{"formula": "Cd2S3Se3Zn4", "sg": "P3m1, no. 156", "case": "(10-10) plane strained biaxially by +0.5%", "xc": "Stillinger-Weber (force field)", "lowest optical phonon at the zone centre (negative if imaginary) [cm⁻¹]": 41.16}
{"formula": "As2In4NP", "sg": "R3m, no. 160", "xc": "SevenNet-0 (machine-learned potential)", "lowest optical phonon at the zone centre (negative if imaginary) [cm⁻¹]": 23.21}
{"formula": "gray As", "sg": "R-3m, no. 166", "case": "+2.4% biaxial (0001) strain at constant perpendicular cell length", "xc": "LDA", "lowest optical phonon at the zone centre (negative if imaginary) [cm⁻¹]": 148.6}
{"formula": "AuCu3Ni2", "sg": "P4/mmm, no. 123", "xc": "PBEsol", "lowest optical phonon at the zone centre (negative if imaginary) [cm⁻¹]": 99.71}
{"formula": "Sn2HfGeN4", "sg": "Cm", "case": "+2% uniaxial strain along [010]", "xc": "PBEsol", "lowest optical phonon at the zone centre (negative if imaginary) [cm⁻¹]": 76.28, "mean electronic relative permittivity": 9.727, "long-wavelength refractive index (mean over directions)": 3.119}
{"formula": "Mg4CuSi", "sg": "I422", "xc": "HSE06", "lowest optical phonon at the zone centre (negative if imaginary) [cm⁻¹]": 127.4}
{"formula": "ordered Hf1.5Zr0.5Sn", "sg": "P-4m2, no. 115", "case": "-1.5% biaxial (001) strain at constant perpendicular cell length", "xc": "PBEsol", "lowest optical phonon at the zone centre (negative if imaginary) [cm⁻¹]": 64.69}
{"formula": "Ta2WAl3", "sg": "R-3m", "xc": "HSE06", "lowest optical phonon at the zone centre (negative if imaginary) [cm⁻¹]": 87.80}
{"formula": "ordered Cd0.75Hg0.25Se", "sg": "P-43m, no. 215", "xc": "PET-MAD-S 1.6 (machine-learned potential)", "lowest optical phonon at the zone centre (negative if imaginary) [cm⁻¹]": 24.91, "mean lattice thermal conductivity at 300 K [W/(m K)]": 1.307, "mean lattice thermal conductivity at 300 K with a single isotope of each element [W/(m K)]": 1.318}
{"formula": "L12-ordered CoPt3", "case": "under +2.4% shear between [110] and [001]", "xc": "PBEsol", "lowest optical phonon at the zone centre (negative if imaginary) [cm⁻¹]": 116.4}
{"formula": "Ag10InSn", "sg": "C2/m, no. 12", "case": "(001) plane strained biaxially by -1.5%", "xc": "r2SCAN", "lowest optical phonon at the zone centre (negative if imaginary) [cm⁻¹]": 60.57}